DFT results

Cs5FeO3I (space group Amm2, #38) by DFT-PBE → unit-cell volume 759.4 Å³, number of atoms in the cell 20
Ca3BN3 (space group P4/mmm, #123) by SevenNet-l3i5 (machine-learned potential) → unit-cell volume 104.3 Å³, number of formula units Z 1
Ag2AlH5 (space group P4/mmm, #123) by mBEEF → unit-cell volume 91.89 Å³, number of formula units Z 1
Zr2FeAl3 (space group R-3m, #166) by EAM (force field) (remark: doubtful: it relaxed to a cell whose proportions differ from the given one's by over 8%) → unit-cell volume (hexagonal axes, Z = 3) 308.1 Å³, volume per atom 17.12 Å³
Co2Pt2Ni3 (space group C2/m, #12) by HSE03 (remark: doubtful: it relaxed to a cell whose proportions differ from the given one's by over 8%) → unit-cell volume 181.6 Å³, number of atoms in the cell 14
V3S2 (space group I4/mmm, #139) by DFT (LDA) → unit-cell volume 135.1 Å³, number of formula units Z 2
C15 HfW2 (space group Fd-3m, #227) by DFT (r2SCAN) → unit-cell volume 436.5 Å³, number of atoms in the cell 24
inverse spinel Cd2SnO4 (space group Imma, #74) by rev-vdW-DF2 → unit-cell volume (28 atoms) 411.4 Å³, volume per atom 14.69 Å³
orthorhombic PrCoO3 by r2SCAN+U → unit-cell volume (20 atoms) 220.2 Å³
In2TeSe (space group R3m, #160) by PBE+D3(BJ) → unit-cell volume (hexagonal axes, 12 atoms) 381.2 Å³, volume per atom 31.76 Å³
ZnSe by DFT (r2SCAN) → unit-cell volume (8 atoms) 181.9 Å³
Mn4NiAuN2 (space group P-6m2) by DFT (r2SCAN) (remark: doubtful) → unit-cell volume (8 atoms) 91.01 Å³
MgBe3S2Te2 (space group Amm2) by DFT (r2SCAN) → unit-cell volume (16 atoms) 327.3 Å³
CaAu2Si2 (space group I4/mmm, #139) by DFT-PBE → unit-cell volume 192.8 Å³, number of formula units Z 2
Ba3O (space group P63/mcm, #193) by r2SCAN+rVV10 → unit-cell volume (Z = 2) 340.5 Å³, volume per atom 42.56 Å³
AgBiO2 (space group P4mm, #99) by DFT-PBEsol → unit-cell volume 59.69 Å³, number of atoms in the cell 4
ZrTiMo2Ge2 (space group Pmn21, #31) by DFT-PBEsol → unit-cell volume 195.7 Å³, number of formula units Z 2, volume per atom 16.31 Å³
ZrCl4 (space group P2/c, #13) by DFT (LDA) → unit-cell volume 248.0 Å³, number of formula units Z 2
Sc2AlN3 (space group Cmc21, #36) by DFT-PBEsol → unit-cell volume (24 atoms) 290.9 Å³
Na4NiO4 (space group P-1, #2) by r2SCAN+U → unit-cell volume 241.4 Å³, number of atoms in the cell 18, volume per atom 13.41 Å³
CrN (space group I4/mmm, #139) by DFT (r2SCAN) → unit-cell volume 35.97 Å³, number of formula units Z 2
Mn2Co4AlGe (space group P4/mmm, #123) by DFT (r2SCAN) → unit-cell volume 91.28 Å³, number of formula units Z 1, volume per atom 11.41 Å³
SrSb3 (space group C2/m, #12) by DFT (r2SCAN) → unit-cell volume (Z = 4) 547.5 Å³
Hf3ZrPd2 (space group P4mm) by hybrid DFT (HSE06) → unit-cell volume (6 atoms) 117.6 Å³
HfCo2PdSi4 (space group Pm, #6) by SevenNet-0 (machine-learned potential) → unit-cell volume (8 atoms) 110.9 Å³
BaMgCd2O4 (space group P4/mmm) by DFT-PBE → unit-cell volume (8 atoms) 127.9 Å³
2H-AgInO2 (space group P63/mmc, #194) by DFT-PBEsol → unit-cell volume (8 atoms) 116.6 Å³
Li4AuCl3 (space group Pm-3m, #221) by DFT (r2SCAN) → unit-cell volume (8 atoms) 140.0 Å³
CsIBr2 (space group Pnma, #62) by r2SCAN+rVV10 → unit-cell volume 632.5 Å³, number of atoms in the cell 16
YBiCoO6 (space group P4/nmm, #129) by r2SCAN+U+rVV10 → unit-cell volume 205.9 Å³, number of formula units Z 2
V3Mo3Pd2 (space group R32, #155) by DFT-PBEsol → unit-cell volume (hexagonal axes) 342.5 Å³, number of atoms in the cell 24
C4H6N4O3Se2 (space group P-1, #2) by rVV10 → unit-cell volume (Z = 2) 428.0 Å³